DFT results

- MgZn2In [P4/mmm]: DFT (r2SCAN) energy above the convex hull 115 meV atom⁻¹, E_coh per atom 1.77 eV atom⁻¹, DOS at EF 0.30 per eV per atom, Sommerfeld constant without mass enhancement 2.80 mJ/(mol K²), mass per unit volume 6.11 g/cm³
- Ti₄FeNi [Cmmm], (100) slab, film thickness 8.4 Å: PBEsol+DMFT linear specific heat coefficient γ 18.618 mJ/(mol K²)
- Cr2MnZnN [Amm2]: DFT (r2SCAN) energy above the convex hull 48 meV atom⁻¹, E_coh per atom 3.63 eV atom⁻¹, DOS at EF 0.19 per eV per atom, Sommerfeld constant without mass enhancement 2.20 mJ/(mol K²), mass per unit volume 6.31 g/cm³
- Pt₂AgGa₂ [P4/mbm]: DFT (r2SCAN) energy above the convex hull 54 meV atom⁻¹, E_coh per atom 4.49 eV atom⁻¹, DOS at EF 0.21 per eV per atom, Sommerfeld constant without mass enhancement 2.45 mJ/(mol K²), mass per unit volume 13.45 g/cm³, heat of formation with spin-orbit effects included -0.486 eV atom⁻¹
- Ni₂In [Fd3̄m]: PBEsol+DMFT linear specific heat coefficient γ 17.349 mJ/(mol K²)
- Ti8Zn [I4/mmm]: DFT (r2SCAN) energy above the convex hull 53 meV atom⁻¹, E_coh per atom 4.33 eV atom⁻¹, DOS at EF 0.78 per eV per atom, Sommerfeld constant without mass enhancement 16.47 mJ/(mol K²), mass per unit volume 4.87 g/cm³
- TiNb₇ [P4/mmm]: PBEsol+DMFT linear specific heat coefficient γ 37.688 mJ/(mol K²) [experiment: Nb0.875Ti0.125 (alloy, Im-3m): Sommerfeld coefficient 8.9 mJ/(mol K²)]
- CaLaC₄ [C2/m]: DFT (r2SCAN) energy above the convex hull 70 meV atom⁻¹, E_coh per atom 6.29 eV atom⁻¹, DOS at EF 0.18 per eV per atom, Sommerfeld constant without mass enhancement 2.52 mJ/(mol K²), mass per unit volume 3.81 g/cm³
- Y₄ZrRh₅ [P4/mmm]: DFT (r2SCAN) energy above the convex hull 7 meV atom⁻¹, E_coh per atom 5.80 eV atom⁻¹, DOS at EF 0.51 per eV per atom, Sommerfeld constant without mass enhancement 12.1 mJ/(mol K²), mass per unit volume 8.18 g/cm³
- LaY2Mg3Rh2Pt [Amm2]: DFT (r2SCAN) energy above the convex hull 8 meV atom⁻¹, E_coh per atom 4.52 eV atom⁻¹, DOS at EF 0.58 per eV per atom, Sommerfeld constant without mass enhancement 12.33 mJ/(mol K²), mass per unit volume 6.80 g/cm³, heat of formation with spin-orbit effects included -0.752 eV atom⁻¹
- SrMg₂Ge [Cmcm]: PET-MAD, harmonic, on a structure that the potential relaxed and DFT didn't upper-to-lower edge frequency ratio of the lowest phonon band gap (machine-learning potential, 1 if no gap) 1.07, vibrational zero-point energy calculated with a machine learning force field 29.1 meV atom⁻¹, vibrational entropy at 298 K from a machine-learning potential 139.2 J/(mol K)
- V₁₁Mo [Immm]: DFT (r2SCAN) energy above the convex hull 14 meV atom⁻¹, E_coh per atom 4.78 eV atom⁻¹, DOS at EF 1.38 per eV per atom, Sommerfeld constant without mass enhancement 38.9 mJ/(mol K²), mass per unit volume 6.70 g/cm³
- Co₅Ag₃ [Pmm2]: PBEsol+DMFT linear specific heat coefficient γ 285.76 mJ/(mol K²)
- Sc2TiCo2 [Immm]: DFT (r2SCAN) energy above the convex hull 122 meV atom⁻¹, E_coh per atom 4.62 eV atom⁻¹, DOS at EF 0.61 per eV per atom, Sommerfeld constant without mass enhancement 7.25 mJ/(mol K²), mass per unit volume 5.18 g/cm³
- Cu2Ti [Cmcm]: PBEsol+DMFT linear specific heat coefficient γ 4.314 mJ/(mol K²)
- Sc₃IrRuTl [I4/mmm]: PBEsol+DMFT linear specific heat coefficient γ 5.406 mJ/(mol K²)